First-principles data

[PET-OMAD-S+D3(BJ) (machine-learned potential)] Ba2HfSe4 (I4/mmm, No. 139), +1% (001) biaxial strain: lowest ω_opt(Γ) (< 0 if imaginary) = 27.88 cm^-1
[DFT-r2SCAN] Ge2MnS14Tm6 (P3, No. 143) (remark: without scattering by spins): lattice thermal conductivity along the a axis at room temperature from the Boltzmann transport equation with r2SCAN = 1.45 W/m·K, lattice thermal conductivity along the b axis at room temperature (BTE, r2SCAN) = 1.45 W/m·K, r2SCAN BTE lattice thermal conductivity along c at room temperature = 1.92 W/m·K, isotopically pure average lattice thermal conductivity at room temperature (r2SCAN, BTE) = 1.61 W/m·K, r2SCAN Boltzmann-transport lattice thermal conductivity κl along the best-conducting direction at room temperature = 1.92 W/m·K
[r²SCAN+rVV10 shifted to the HSE06 gap] Cs2AgLuBr6 (Fm-3m): absorption threshold for vertical transitions at α = 10 μm⁻¹ = 5.21 eV, direct contribution to the absorption coefficient at 589 nm = 0.00 per μm, ideal solar cell efficiency for a 0.5 μm thick absorber with direct absorption only = 0.0 %
[Boltzmann equation in r²SCAN] CdO3Zn2 (Cmc2_1, No. 36), temperature: 300, grain: 20: r2SCAN BTE lattice thermal conductivity at room temperature, averaged over x, y and z = 11.56 W/m·K, minimum over directions of the lattice thermal conductivity κl at room temperature from r2SCAN Boltzmann transport = 10.29 W/m·K, max-to-min anisotropy ratio of the phonon thermal conductivity at room temperature from r²SCAN BTE calculations = 1.32, mean ratio of phonon line width to phonon frequency at room temperature (DFT-BTE, r2SCAN) = 1.20 %, fraction of the phonon thermal conductivity carried by interband tunneling at room temperature (r2SCAN BTE) = 2.00 %, direction-averaged κL (r2SCAN, 300 K, 20 nm grains) = 3.94 W/m·K
[r²SCAN+rVV10] ZnSnAs1.5P0.5 (I-42d, No. 122), random-alloy phase: ΔH_mix = 2.8 meV atom⁻¹, alloy interaction parameter = 0.030 eV per shared site, ρ = 5.33 g/cm3, excess volume over the linear Vegard interpolation between end members = 0.0 %
[DFT (LDA)] Fe4CoNi15 (P4/mmm), Mn substituting for Fe (site 2 of 2), 25% Mn: density of states within about 0.4 eV of the Fermi energy = 1.121 states/eV per atom, spin polarization around the Fermi energy = -44.16 %, total magnetic moment per cell = 21.91 μB, highest spin moment of any atom = 3.127 μB
[HSE06, on the structure from r²SCAN] AsKO7P2 (P2_1/c, No. 14): ion-clamped dielectric constant from the HSE06 hybrid functional = 2.39
[r²SCAN+rVV10 shifted to the HSE06 gap] S2Sb2Te (R3m, No. 160): calculated absorption onset relative to the band gap = 0.01 eV, absorption threshold for vertical transitions at α = 10 μm⁻¹ = 1.34 eV, direct contribution to the absorption coefficient at 589 nm = 53 per μm, ideal solar cell efficiency for a 0.5 μm thick absorber with direct absorption only = 31.7 %